DFT results

Ti3Co13 [No. 187] / DFT-PBEsol / volume: 11.0 Å³/atom
Ba4Mn2TiSbO11 [No. 109] / DFT-r2SCAN / bulk modulus: 125 GPa
BaZnSb2 [No. 139] / MACE-MPA-0 (machine-learned potential) / volume: 31.3 Å³/atom
Ba2NiRhIn6 [No. 166] / DFT-r2SCAN / width of hyperbolic range: 0.00 eV / mean interband ε2 from 800 to 2500 nm: 37
LiSrNiF6 [No. 163] / r2SCAN+U / bulk over shear modulus: 2.36 / longitudinal sound speed: 5.13 km/s / transverse sound speed: 2.67 km/s / mean sound speed: 2.99 km/s / Debye temperature: 376 K / minimum lattice thermal conductivity: 1.0 W/(m K)
Ni3IrTe8 [C2/m], 193Ir Mössbauer spectrum / r2SCAN+rVV10 / isomer shift against Ir metal (Ir): -0.60 mm/s
Ca2MgCu4 [No. 140] / DFT-r2SCAN / field gradient Vzz (Ca): -2.92 ×10²¹ V/m² / field gradient's asymmetry (Ca): 0.74 / quadrupole coupling size (Ca): 2.88 MHz / highest NQR line (Ca): 0.580 MHz / field gradient Vzz (Mg): 2.07 ×10²¹ V/m² / field gradient's asymmetry (Mg): 0.00
Rb2KTl3Br6 [C2/m] / r2SCAN+SOC / valence spin splitting: 0.00 meV / valence spin splitting coefficient α: 0.00 eV Å / conduction spin splitting: 0.00 meV / conduction spin splitting coefficient α: 0.00 eV Å
Ba3Ti2S7 [No. 139] / DFT-r2SCAN / electrons per atom (filled shells, Ba 5p): 6.0 / band centre from the valence band top (filled shells, Ba 5p): -12.36 eV / electrons per atom (filled shells, Ti 3d): 2.6 / electrons per atom (filled shells, S 3p): 5.0 / band centre from the valence band top (filled shells, S 3p): -2.28 eV
Gd2W2O7 [No. 88] / DFT-HSE06 / calculated least direct gap: 1.18 eV
BaMg6Sn2 [No. 123] / DFT-r2SCAN / permittivity at 633 nm (ε1): -13 / permittivity at 633 nm (ε2): 26
Sr3MoN4 [No. 15] / DFT-r2SCAN / shear modulus: 30.1 GPa / Young's modulus: 79.4 GPa / Poisson ratio: 0.32 / density: 4.58 g/cm³ / hydrostatic bulk modulus: 73.8 GPa / universal anisotropy index: 0.83
Ga(SO4)F [No. 2], at 600 kelvin / DFT-r2SCAN / frequency below which heat is carried (50%): 83 cm-1 / frequency below which heat is carried (90%): 286 cm-1
NbVPd6 [No. 187] / DFT-r2SCAN / elastic constant C13: 134.7 GPa / elastic constant C33: 333.7 GPa / elastic constant C44: 50.17 GPa / largest spin moment on one atom: 1.921 μB / Poisson's ratio (Hill average): 0.337 / longitudinal speed of sound in a polycrystal: 5.223 km/s
Bi on SiGe(110) / r2SCAN with HSE06 band edges / electron barrier: 0.74 eV / hole barrier: 0.30 eV
K2AgMnCl6 [No. 12] / r2SCAN+U+rVV10 / net moment: 0.40 μB/atom
alpha-RhBi2 / DFT-r2SCAN / mean Bader charge (Rh): -0.53 e / mean Bader charge (Bi): 0.27 e
SrCaAgBi [No. 216] / r2SCAN+SOC (remark: The undoped crystal's own electrons and holes change the coefficient by 10 μV/K or more up to 10¹⁹ per cm³ at 300 K, up to 10²⁰ at 600 K and up to 10²⁰ at 900 K, and the second set's often at heavier doping and lower temperature too. Those values, of which some even have their sign reversed, hang on the gap, and on giving electrons and holes the same relaxation time. r2SCAN usually makes a gap too narrow. HSE06 gives these bands a gap of 0.05 eV) / undoped conductivity over relaxation time (300 K): 3.4 ×10¹⁸ per Ω m s / undoped conductivity over relaxation time (600 K): 14 ×10¹⁸ per Ω m s / undoped conductivity over relaxation time (900 K): 30 ×10¹⁸ per Ω m s
Nb5Mo3 [No. 65] / DFT-HSE06 / energy of formation: -0.07 eV/atom
CdZn3Te4 [No. 115] / DFT-PBEsol / energy of formation: -0.39 eV/atom
Na3P4 [R-3c] / DFT-r2SCAN / electrons per atom (filled shells, P 3p): 3.8 / band centre from the valence band top (filled shells, P 3p): -3.10 eV
SrMg2Ga2N4 [No. 8] / DFT-r2SCAN / mean on site force constant (Sr): 93 N/m / mean on site force constant (Mg): 200 N/m / mean on site force constant (Ga): 262 N/m / mean on site force constant (N): 222 N/m
Ge3Te [No. 123] / MS0 / energy of formation: 0.20 eV/atom
La2LiCuZn4 [No. 38] / PET-MAD-S 1.6 (machine-learned potential) / energy of formation: -0.30 eV/atom